Calculations on Pd5Sb3Sr [Cmcm] with DFT (r2SCAN) yield an absorption of a small sphere in water (400 to 700 nm) of 27 μm²/μm³ and an absorption of a small sphere in water (700 to 1350 nm) of 5.6 μm²/μm³. With DFT (r2SCAN), we obtain for CoIr3 [Pm-3m] a mean Bader basin volume (Co) of 9.2 Å³ and a mean Bader basin volume (Ir) of 15.0 Å³. Calculations on Ge2Sn3 [R-3m] with DFT (r2SCAN) yield a formation energy of 0.04 eV per atom. With r2SCAN+rVV10, we obtain for AsCuTe2 [Pnma] an exfoliation energy of 35.5 meV/Å², an exfoliation energy of 121 meV/atom, a layer states at Fermi level of 0.15 per eV per atom, a layer band overlap of 0.03 eV and a layer work function of 4.61 eV. Calculations on CoNiAl2 [Cm] (on the lattice of PtNiAl2) with HSEsol yield a density of states within about 0.2 eV of the Fermi level of 0.280 states/eV per atom, a spin polarisation near the Fermi level of -32.09 % and a largest spin moment on one atom of 1.733 μB. With DFT (r2SCAN), we obtain for LiN4ReSr2 [P21/m] a strongest Raman line of 971 cm-1, a strongest Raman line percent of area of 32, a strongest Raman line efficiency of 550 ×10⁻⁹ per cm per sr, a total Raman efficiency of 1700 ×10⁻⁹ per cm per sr and a mean electronic permittivity of 4.87. Calculations on Na2Cu(OH)4 [Pna21] with DFT (r2SCAN) yield a shear modulus of 25.8 GPa, a Young's modulus of 63.9 GPa, a Poisson ratio of 0.24, a density of 2.97 g/cm³, a hydrostatic bulk modulus of 40.1 GPa and a universal anisotropy index of 0.22. With DFT (r2SCAN), we obtain for AgBi2Ni [P-3m1] a calculated band gap with spin-orbit coupling of 0.00 eV. Calculations on Ba5Sb2Te [Pnma] with r2SCAN+rVV10 yield a formation energy of -1.32 eV per atom. With r2SCAN+rVV10 with HSE06 band edges, we obtain for a Sn interstitial (Sn_{i}) in As6Ca5Sn2 [Pbam] (at the chemical potential limit most favorable to the defect) a formation energy with Fermi level in mid gap of 2.58 eV. With r2SCAN+U, we obtain for SrLaNiO4 [Cmcm] (at 300 K) a lattice thermal conductivity of 3.9 W/(m K), an isotopically pure lattice thermal conductivity of 3.9 W/(m K), a lattice thermal conductivity in 100 nm grains of 3.2 W/(m K), a lattice thermal diffusivity of 1.4 mm²/s, an isochoric heat capacity of 2.71 MJ/(m³ K) and a heat capacity weighted anharmonic linewidth percent of frequency of 3.9. Calculations on P4Pb4Ru [P1] with MACE-MPA-0 (machine-learned potential) (remark: without LO-TO splitting) yield a highest zone-center phonon frequency of 309 cm⁻¹. With DFT (r2SCAN), we obtain for AuNi3Y4 [Pmm2] a width of hyperbolic range of 0.00 eV and a mean interband ε2 from 800 to 2500 nm of 36. With DFT (r2SCAN), we obtain for Na2PaS4Y [P2/m] a nearest neighbours (Y–S) of 2.76 Å, a nearest neighbours (Pa–S) of 2.79 Å and a nearest neighbours (Na–S) of 2.88 Å. With DFT-PBEsol, we obtain for Ge4Ni6SiSn [P6/mmm] a volume of 14.1 Å³ per atom. With DFT (r2SCAN), we obtain for NiV8 [I4/mmm] a formation energy of -0.07 eV per atom. Calculations on CsCl-type InLa [Pm-3m] (on the lattice of MgLa) with optB88-vdW yield a density of states within about 0.2 eV of the Fermi level of 0.618 states/eV per atom, a mean Fermi velocity of 3.332 10⁵ m/s, a shear modulus (Hill average) of 18.56 GPa, a transverse speed of sound in a polycrystal of 1.645 km/s and an elastic Debye temperature of 175.6 K. Calculations on CaGe3Te4 [Pm] with MACE-MPA-0 (machine-learned potential) yield a volume of 29.2 Å³ per atom. With DFT (r2SCAN), we obtain for Cu8Mg3Sc [R3m] a formation energy of -0.17 eV per atom. Calculations on Co4Ga3Ti2 [P-3m1] with DFT (r2SCAN) yield a states at the Fermi level per eV per atom of its element (Ti 3d) of 0.60, a states at the Fermi level per eV per atom of its element (Co 3d) of 0.32, a states at the Fermi level per eV per atom of its element (Ga 4s) of 0.018 and a states at the Fermi level per eV per atom of its element (Ga 4p) of 0.13. With DFT (r2SCAN), we obtain for BaSi6 [Cmcm] a permittivity at 633 nm (ε1) of 14 and a permittivity at 633 nm (ε2) of 9.9. With DFT (r2SCAN), we obtain for AlC3Ta4 [P63/mmc] a mass that the first step takes up as Ni of 3.0 %. Calculations on Co6HfSc5 [Cmmm] with DFT (r2SCAN) yield a net magnetic moment of 0.16 μB per atom. Calculations on Pm2TbIn3Te6 [C2/m] with r2SCAN+rVV10 yield a states at Fermi level with spin-orbit coupling of 0.03 per eV per atom. With DFT (r2SCAN), we obtain for the LiO4SiY (001) surface [P21/c] (top layer O, then O and Li) a surface energy of 1.30 J/m². With rev-vdW-DF2, we obtain for SSe3Sn2 [P-1] a formation energy of -0.32 eV per atom. Calculations on FeMnTiV [F-43m] with DFT (r2SCAN) yield a states at the Fermi level of 0.59 per eV per atom. Calculations on PbSr2 [Pnma] with DFT (r2SCAN) yield a bulk over shear modulus of 1.68, a longitudinal sound speed of 2.90 km/s, a transverse sound speed of 1.67 km/s, a mean sound speed of 1.85 km/s, a Debye temperature of 162 K and a minimum lattice thermal conductivity of 0.30 W/(m K). With hybrid DFT (HSE06), we obtain for RbRaUO4 [I4mm] a sizes of the largest moments within atomic spheres (U) of 0.84 μB. With PET-OMat-S (machine-learned potential), we obtain for Al7Ba2Sn [P-4m2] a volume of 24.8 Å³ per atom. With DFT (r2SCAN), we obtain for F6NaRbSn [P-31c] a mean Bader charge (Rb) of 0.94 e, a mean Bader charge (Na) of 0.91 e, a mean Bader charge (Sn) of 2.82 e and a mean Bader charge (F) of -0.78 e. With DFT (r2SCAN), we obtain for BaGeIrO6 [P312] a volume of 14.6 Å³ per atom.